Computed values

Compound & Space group & Case & Functional & Remark & Result \\
\hline
O8P2RbTa & C2/m & uniaxial [001] strain of +1.5%, laterally clamped & DFT-r2SCAN & doubtful & mean electron effective mass 1.33 electron masses \\
B2NiRh5Sc2 & P4/mbm & - & DFT-r2SCAN & - & states at the Fermi level per eV per atom of its element (Sc 3d) 0.30; states at the Fermi level per eV per atom of its element (Ni 3d) 0.96; states at the Fermi level per eV per atom of its element (Rh 4d) 0.43; states at the Fermi level per eV per atom of its element (B 2p) 0.21 \\
BeHgMgTe3 & Imm2 & - & DFT-HSE06 & - & density 5.669 g/cm³; mean distance to the nearest neighbour 2.647 Å; lattice constant a 4.331 Å; lattice constant b 4.361 Å; lattice constant c 19.13 Å; mean distance from the Mg site to its 4 nearest neighbours 2.771 Å \\
GeInSe3 & P-31m & - & r2SCAN+rVV10 & - & formation energy -0.52 eV per atom \\
AgKO2 & Pmmm & (001) in-plane biaxial strain of -1% & SCAN & - & volume 15.3 Å³ per atom \\
Hf4GeC2As & P-6m2 & - & DFT-r2SCAN & - & unscreened plasma energy of free electrons 3.64 eV; least unscreened plasma energy over polarisations 2.19 eV; lowest plasmon 20.13 eV; plasmonic quality −ε1/ε2 at 633 nm 0.07; sunlight absorbed by an opaque piece 47 %; daylight through a 10 nm film 30 % \\
N4Pa2Ra & Fd-3m & - & r2SCAN shifted to the HSE06 gap & - & onset of direct absorption at 10 per μm 3.71 eV; direct absorption at 589 nm 0.00 per μm; efficiency of an ideal solar cell 0.5 μm thick by direct absorption 0.7 % \\
Ba6Br3NP2 & C2/m & - & DFT-HSE06 & - & theoretical least direct gap 1.96 eV; theoretical band gap with spin-orbit coupling 1.90 eV \\
AsNbZr & I4/mmm & (001) in-plane biaxial strain of -1.6% & DFT-PBEsol & - & lowest optical phonon at the zone centre (negative if imaginary) 115.3 cm⁻¹ \\
AuIn7Sr2 & P-4m2 & - & DFT-r2SCAN & - & formation energy -0.45 eV per atom \\
Pd(111) on BaSO4(100) & - & - & r2SCAN+rVV10 & this method failed a lab check: a work of adhesion's change between two substrates & work of separation 0.55 J/m²; work of adhesion (at most twice the metal's surface energy) 0.55 J/m²; contact angle 135 degrees \\
(001)-oriented HfZn5Zr4 surface & P4/mmm & top layer Zr, then Zn, Zr, Zn and Hf & DFT-r2SCAN & - & work function 4.04 eV \\
K3Fe2Co4As6 & C2/m & j: 1.05, double counting: fixed, kelvin: 600 & r2SCAN+DMFT at 600 K with J = 1.05 eV and a fixed double counting & - & magnetic ions' share of the states at the poorer edge of the gap by DMFT, taken as 0 if there is no gap or a wide band sets it 0.00 % \\
InNSc2 & Cmcm & - & DFT-r2SCAN & - & states at the Fermi level 0.34 per eV per atom \\
Mg8Ni2In3 & Cmmm & - & DFT-r2SCAN & - & plasma frequency 4.93 eV; rms Fermi velocity 7.25 ×10⁵ m/s; resistivity times mean free path 15.5 ×10⁻¹⁶ Ω m²; lowest plasma frequency 3.60 eV; highest plasma frequency 5.65 eV; resistivity times mean free path along best axis 12.4 ×10⁻¹⁶ Ω m² \\
Cl6Cu2Hf & C2/c & - & r2SCAN+rVV10 & - & formation energy -1.43 eV per atom \\
C11H11I2N5O4 & C2/c & - & r2SCAN+rVV10 & - & volume 11.2 Å³ per atom \\
PdAg3 & Pmmn & - & DFT-r2SCAN & - & states at the Fermi level per eV per atom of its element (Pd 4d) 0.21; states at the Fermi level per eV per atom of its element (Ag 4d) 0.041 \\
HfTiSi2 & P21/m & - & DFT-r2SCAN & - & colour CIELAB (L*) 75; colour CIELAB (a*) 1; colour CIELAB (b*) 3; colour CIELAB (C*) 3 \\
Pd6ScTe & P4/mmm & - & DFT-r2SCAN & - & volume 16.2 Å³ per atom \\
F6LiRu & R-3 & - & DFT-r2SCAN & - & mean on site force constant (Li) 42 N/m; mean on site force constant (Ru) 873 N/m; mean on site force constant (F) 164 N/m \\
In2Ni3Te2 & R-3m & - & DFT-r2SCAN & - & band centre from the Fermi level (filled shells, Te 5s) -12.11 eV; electrons per atom (filled shells, Te 5p) 4.2; band centre from the Fermi level (filled shells, Te 5p) -4.13 eV \\
Al2As4Sr3 & Pnnm & - & r2SCAN+rVV10 & - & bulk modulus 48 GPa \\
GaSn2Sr8 & C2/m & - & DFT-r2SCAN & - & mean Bader basin volume (Sr) 29.0 Å³; mean Bader basin volume (Ga) 72.5 Å³; mean Bader basin volume (Sn) 67.6 Å³ \\